Calculated properties

tetragonal LaCuOSe(102) deposited on cubic AlAs(110) | r2SCAN+rVV10 | interface separation energy: 1.10 J m-2 | shortest film–substrate distance: 1.81 angstrom | dipole potential step across the interface: -1.22 eV
BaFe2PAs in I4mm, -1.5% uniaxial strain along [100] | HSE06 hybrid DFT | density of electronic states g(E) within roughly 0.2 eV on either side of the Fermi level: 0.320 states/eV per atom